| compound | space group | method | result |
|---|---|---|---|
| Na₃Cr₃VSe₈ | R3̄m, no. 166 | r2SCAN | ⟨q_Bader⟩(Na) 0.86 e; ⟨q_Bader⟩(Cr) 1.28 e; ⟨q_Bader⟩(V) 1.48 e; ⟨q_Bader⟩(Se) -0.98 e |
| FeCoNi₄ | P2₁/m, no. 11 | r2SCAN + SOC | magnetocrystalline anisotropy energy per unit volume 0.14 MJ/m³; MCA energy 0.0093 meV per magnetic atom; magnetocrystalline anisotropy field μ₀H_A 0.26 T; hardness parameter κ 0.31; theoretical (BH)_max 225 kJ/m³; spin magnetization 1.36 T |